{"compound": "monoclinic LiMn5I12", "space_group": "C2/m", "method": "r²SCAN+U+rVV10", "electric field gradient (EFG) V_zz at lithium nuclei [×10²¹ V/m²]": 0.00}
{"compound": "trigonal MgLaPt2P2", "space_group": "P-3m1", "method": "LDA", "average volume per atom [Å^3/atom]": 18}
{"compound": "trigonal Ca5Ta4O15", "space_group": "P-3m1", "method": "r2SCAN", "m_n* parallel to the (001) plane [m0]": 0.93, "electron effective mass along the c axis [m0]": 6.4}
{"compound": "monoclinic BaSeAs2O8", "space_group": "C2/m", "method": "PBEsol", "average volume per atom [Å^3/atom]": 15}
{"compound": "tetragonal Sc2MnGa8", "space_group": "P4/mmm", "method": "r2SCAN", "density of states at the Fermi energy [per eV per atom]": 0.35}
{"compound": "monoclinic Ca2Pt2Sb", "space_group": "C2/c", "method": "r2SCAN", "volume-specific absorption cross-section σ_abs/V of a small sphere in H₂O (400–700 nm) [μm²/μm³]": 18, "volume-specific absorption cross-section σ_abs/V of a small sphere in H₂O (700–1350 nm) [μm²/μm³]": 6.6}
{"compound": "Sr3HfMn2O9", "space_group": "P-3m1", "method": "PBEsol", "average volume per atom [Å^3/atom]": 12}
{"compound": "cubic CaYMg2", "space_group": "Fm-3m", "method": "r2SCAN", "unscreened Drude plasma frequency ħω_p [eV]": 4.30, "lowest plasmon energy ħω_pl [eV]": 10.60, "Q_LSP (−ε′/ε″) at 633 nm": 0.34, "percentage of solar radiation absorbed by an opaque slab [%]": 40, "T_vis of a 10 nm film [%]": 38, "absorptive part ε_2 of the interband dielectric function averaged from 800 to 2500 nm": 23}
{"compound": "ullmannite-type PdSbS", "space_group": "P2_13", "method": "Eliashberg theory (on r²SCAN's linear response, with PBEsol's spin-orbit correction)", "γ (r2SCAN, with SOC correction if any) [mJ/(mol K²)]": 2.89, "anisotropic Eliashberg T_c (r2SCAN, with any spin-orbit correction) [K]": 0.0, "electron-phonon coupling strength": 0.26, "isotropic Eliashberg T_c [K]": 0.0, "electron–phonon coupling constant times mean square phonon energy (r2SCAN, including any spin–orbit correction) [meV²]": 134, "logarithmic moment ω_log of the Eliashberg spectral function at the r2SCAN level, after any spin-orbit correction [meV]": 18.2}
{"compound": "monoclinic Tl2CoNp3O12", "space_group": "C2/m", "method": "r2SCAN", "DOS effective mass m_d* of the conduction band [m0]": 35, "effective density of states for electrons at T = 300 K [per cm³]": 5.2e+21, "splitting between the lowest CB and the next like-spin CB [eV]": 0.00, "effective hole mass [m0]": 12, "hole DOS mass m_dh [m0]": 6.1, "VB effective density of states at 300 K [per cm³]": 3.8e+20}
{"compound": "TiNiGe", "space_group": "Pnma", "system": "holes", "method": "r²SCAN with spin–orbit coupling", "remark": "The undoped crystal's own electrons and holes change the coefficient by 10 μV/K or more up to 10²¹ per cm³ at 300 K, up to 10²¹ at 600 K and up to 10²¹ at 900 K, and the second set's often at heavier doping and lower temperature too. Those values, of which some even have their sign reversed, hang on the overlap, and on giving electrons and holes the same relaxation time. HSE06 gives these bands no gap", "maximum PF/τ at 300 K [×10¹⁰ W/(m K² s)]": 5.7, "maximum PF/τ at 600 K [×10¹⁰ W/(m K² s)]": 3.3, "maximum PF/τ at 900 K [×10¹⁰ W/(m K² s)]": 0.30}
{"compound": "KNdS2", "space_group": "R-3m", "method": "r²SCAN and r²SCAN+rVV10", "highest polar longitudinal optical phonon frequency [cm-1]": 296}
{"compound": "rhombohedral thallium(I) oxide", "space_group": "R-3m", "method": "rev-vdW-DF2", "hole eff. mass (directional harmonic avg.) [m0]": 0.177}
{"compound": "Na2H4Te2O7", "space_group": "P-1", "method": "HSE06", "calculated E_g^dir [eV]": 5.10}
{"compound": "orthorhombic cesium telluride", "space_group": "Pnma", "method": "r²SCAN+rVV10", "formation energy [eV per atom]": -1.3, "experiment": "formation enthalpy -361.42 kJ/mol, or -1.2486 eV/atom (solution calorimetry)"}
{"compound": "purple plague (AuAl2)", "space_group": "Fm-3m", "system": "(001) plane strained biaxially by -1.2%", "method": "SevenNet-l3i5 (machine-learned potential)", "remark": "without LO-TO splitting", "ω_max(Γ) [cm-1]": 238}